Task: estimate the r2SCANh result for MnPo (F-43m).
Answer: band gap by r2SCANh 2.40 eV and excess of the least direct gap over the band gap by r2SCANh 0.00 eV